Simulation summary

[DFT (r2SCAN)] tetragonal Fe₂Rh₄InAl [P4/mmm]: absorption cross section per particle volume (C_abs/V) for a small sphere immersed in water, 400 to 700 nm = 11 μm²/μm³, absorption cross section per particle volume (C_abs/V) for a small sphere immersed in water, 700 to 1350 nm = 4.4 μm²/μm³
[DFT (r2SCAN)] tetragonal Y₂Pd₃PtGe₄ [P-4m2]: absorption cross section per particle volume (C_abs/V) for a small sphere immersed in water, 400 to 700 nm = 24 μm²/μm³, absorption cross section per particle volume (C_abs/V) for a small sphere immersed in water, 700 to 1350 nm = 6.0 μm²/μm³
[DFT (r2SCAN)] tetragonal La₂RuAu₃Al₄ [P-4m2]: absorption cross section per particle volume (C_abs/V) for a small sphere immersed in water, 400 to 700 nm = 20 μm²/μm³, absorption cross section per particle volume (C_abs/V) for a small sphere immersed in water, 700 to 1350 nm = 5.9 μm²/μm³
[DFT (r2SCAN)] orthorhombic ZrAu₂Zn [Pmmn]: absorption cross section per particle volume (C_abs/V) for a small sphere immersed in water, 400 to 700 nm = 17 μm²/μm³, absorption cross section per particle volume (C_abs/V) for a small sphere immersed in water, 700 to 1350 nm = 5.8 μm²/μm³
[DFT (r2SCAN)] tetragonal Sc₅Rh₄Ag [P4/mmm]: absorption cross section per particle volume (C_abs/V) for a small sphere immersed in water, 400 to 700 nm = 24 μm²/μm³, absorption cross section per particle volume (C_abs/V) for a small sphere immersed in water, 700 to 1350 nm = 5.8 μm²/μm³
[r2SCAN+rVV10] tetragonal Ca₂Bi₄Sb [I4/mmm]: absorption cross section per particle volume (C_abs/V) for a small sphere immersed in water, 400 to 700 nm = 24 μm²/μm³, absorption cross section per particle volume (C_abs/V) for a small sphere immersed in water, 700 to 1350 nm = 2.6 μm²/μm³
[DFT (r2SCAN)] ScTaRu [I4/mmm]: absorption cross section per particle volume (C_abs/V) for a small sphere immersed in water, 400 to 700 nm = 9.8 μm²/μm³, absorption cross section per particle volume (C_abs/V) for a small sphere immersed in water, 700 to 1350 nm = 3.6 μm²/μm³
[DFT (r2SCAN)] cubic Y₈CuSe₇ [Fm-3m]: absorption cross section per particle volume (C_abs/V) for a small sphere immersed in water, 400 to 700 nm = 31 μm²/μm³, absorption cross section per particle volume (C_abs/V) for a small sphere immersed in water, 700 to 1350 nm = 12 μm²/μm³
[DFT (r2SCAN)] tetragonal Ba₂YB₁₈ [P4/mmm]: absorption cross section per particle volume (C_abs/V) for a small sphere immersed in water, 400 to 700 nm = 4.3 μm²/μm³, absorption cross section per particle volume (C_abs/V) for a small sphere immersed in water, 700 to 1350 nm = 15 μm²/μm³
[DFT (r2SCAN)] cubic ScZr₆N₈ [Fm-3m]: absorption cross section per particle volume (C_abs/V) for a small sphere immersed in water, 400 to 700 nm = 12 μm²/μm³, absorption cross section per particle volume (C_abs/V) for a small sphere immersed in water, 700 to 1350 nm = 27 μm²/μm³
[DFT (r2SCAN)] tetragonal Mg₅PdAu₂In₂ [P4/mbm]: absorption cross section per particle volume (C_abs/V) for a small sphere immersed in water, 400 to 700 nm = 11 μm²/μm³, absorption cross section per particle volume (C_abs/V) for a small sphere immersed in water, 700 to 1350 nm = 1.9 μm²/μm³
[DFT (r2SCAN)] SrIr2Si2 [Fddd]: absorption cross section per particle volume (C_abs/V) for a small sphere immersed in water, 400 to 700 nm = 15 μm²/μm³, absorption cross section per particle volume (C_abs/V) for a small sphere immersed in water, 700 to 1350 nm = 8.3 μm²/μm³
[DFT (r2SCAN)] monoclinic V₃Al₂ [C2/c]: absorption cross section per particle volume (C_abs/V) for a small sphere immersed in water, 400 to 700 nm = 12 μm²/μm³, absorption cross section per particle volume (C_abs/V) for a small sphere immersed in water, 700 to 1350 nm = 3.9 μm²/μm³
[DFT (r2SCAN)] CuInSeS [R3m]: absorption cross section per particle volume (C_abs/V) for a small sphere immersed in water, 400 to 700 nm = 7.6 μm²/μm³, absorption cross section per particle volume (C_abs/V) for a small sphere immersed in water, 700 to 1350 nm = 4.1 μm²/μm³
[DFT (r2SCAN)] orthorhombic RhPtAuIn [Pmmm]: absorption cross section per particle volume (C_abs/V) for a small sphere immersed in water, 400 to 700 nm = 16 μm²/μm³, absorption cross section per particle volume (C_abs/V) for a small sphere immersed in water, 700 to 1350 nm = 5.2 μm²/μm³
[r2SCAN+rVV10] rhombohedral BaRh₂Sb [R-3m]: absorption cross section per particle volume (C_abs/V) for a small sphere immersed in water, 400 to 700 nm = 18 μm²/μm³, absorption cross section per particle volume (C_abs/V) for a small sphere immersed in water, 700 to 1350 nm = 5.3 μm²/μm³
[DFT (r2SCAN)] monoclinic Ca₃MgAg [P2₁/m]: absorption cross section per particle volume (C_abs/V) for a small sphere immersed in water, 400 to 700 nm = 63 μm²/μm³, absorption cross section per particle volume (C_abs/V) for a small sphere immersed in water, 700 to 1350 nm = 4.1 μm²/μm³
[DFT (r2SCAN)] hexagonal NbMoGaC [P6₃mc]: absorption cross section per particle volume (C_abs/V) for a small sphere immersed in water, 400 to 700 nm = 12 μm²/μm³, absorption cross section per particle volume (C_abs/V) for a small sphere immersed in water, 700 to 1350 nm = 4.8 μm²/μm³
[DFT (r2SCAN)] monoclinic V₈MoRu₂ [C2/m]: absorption cross section per particle volume (C_abs/V) for a small sphere immersed in water, 400 to 700 nm = 8.6 μm²/μm³, absorption cross section per particle volume (C_abs/V) for a small sphere immersed in water, 700 to 1350 nm = 3.6 μm²/μm³
[DFT (r2SCAN)] La9Al3O2 [P-3m1]: absorption cross section per particle volume (C_abs/V) for a small sphere immersed in water, 400 to 700 nm = 22 μm²/μm³, absorption cross section per particle volume (C_abs/V) for a small sphere immersed in water, 700 to 1350 nm = 5.0 μm²/μm³
[DFT (r2SCAN)] Sc4Ir7Ge6 [Im-3m]: absorption cross section per particle volume (C_abs/V) for a small sphere immersed in water, 400 to 700 nm = 7.4 μm²/μm³, absorption cross section per particle volume (C_abs/V) for a small sphere immersed in water, 700 to 1350 nm = 2.5 μm²/μm³
[DFT (r2SCAN)] rhombohedral Sc₈CN₃S₄ [R-3m]: absorption cross section per particle volume (C_abs/V) for a small sphere immersed in water, 400 to 700 nm = 11 μm²/μm³, absorption cross section per particle volume (C_abs/V) for a small sphere immersed in water, 700 to 1350 nm = 18 μm²/μm³
[DFT (r2SCAN)] tetragonal Ca₂Ni₃P₄ [P-4m2]: absorption cross section per particle volume (C_abs/V) for a small sphere immersed in water, 400 to 700 nm = 17 μm²/μm³, absorption cross section per particle volume (C_abs/V) for a small sphere immersed in water, 700 to 1350 nm = 12 μm²/μm³
[DFT (r2SCAN)] hexagonal Y₂Mg₃Cu [P6₃/mmc]: absorption cross section per particle volume (C_abs/V) for a small sphere immersed in water, 400 to 700 nm = 25 μm²/μm³, absorption cross section per particle volume (C_abs/V) for a small sphere immersed in water, 700 to 1350 nm = 5.2 μm²/μm³
[DFT (r2SCAN)] orthorhombic La₃Cu₃Ga [Cmcm]: absorption cross section per particle volume (C_abs/V) for a small sphere immersed in water, 400 to 700 nm = 23 μm²/μm³, absorption cross section per particle volume (C_abs/V) for a small sphere immersed in water, 700 to 1350 nm = 4.2 μm²/μm³
[DFT (r2SCAN)] orthorhombic Hf₂Rh₃Ir₃ [Pmmm]: absorption cross section per particle volume (C_abs/V) for a small sphere immersed in water, 400 to 700 nm = 12 μm²/μm³, absorption cross section per particle volume (C_abs/V) for a small sphere immersed in water, 700 to 1350 nm = 4.0 μm²/μm³
[DFT (r2SCAN)] tetragonal TaPd₅Al [P4/mmm]: absorption cross section per particle volume (C_abs/V) for a small sphere immersed in water, 400 to 700 nm = 7.5 μm²/μm³, absorption cross section per particle volume (C_abs/V) for a small sphere immersed in water, 700 to 1350 nm = 2.8 μm²/μm³
[DFT (r2SCAN)] Ag2Zn4Al3 [C2/m]: absorption cross section per particle volume (C_abs/V) for a small sphere immersed in water, 400 to 700 nm = 6.3 μm²/μm³, absorption cross section per particle volume (C_abs/V) for a small sphere immersed in water, 700 to 1350 nm = 2.0 μm²/μm³
[DFT (r2SCAN)] tetragonal Mg₄Pd [I4₁/a]: absorption cross section per particle volume (C_abs/V) for a small sphere immersed in water, 400 to 700 nm = 12 μm²/μm³, absorption cross section per particle volume (C_abs/V) for a small sphere immersed in water, 700 to 1350 nm = 1.7 μm²/μm³
[DFT (r2SCAN)] rhombohedral Ca₂MgPd₃ [R-3m]: absorption cross section per particle volume (C_abs/V) for a small sphere immersed in water, 400 to 700 nm = 28 μm²/μm³, absorption cross section per particle volume (C_abs/V) for a small sphere immersed in water, 700 to 1350 nm = 4.1 μm²/μm³
[DFT (r2SCAN)] tetragonal BaCu₂As₂ [P4/nmm]: absorption cross section per particle volume (C_abs/V) for a small sphere immersed in water, 400 to 700 nm = 14 μm²/μm³, absorption cross section per particle volume (C_abs/V) for a small sphere immersed in water, 700 to 1350 nm = 12 μm²/μm³
[DFT (r2SCAN)] orthorhombic Th₃AgC [Cmcm]: absorption cross section per particle volume (C_abs/V) for a small sphere immersed in water, 400 to 700 nm = 18 μm²/μm³, absorption cross section per particle volume (C_abs/V) for a small sphere immersed in water, 700 to 1350 nm = 3.8 μm²/μm³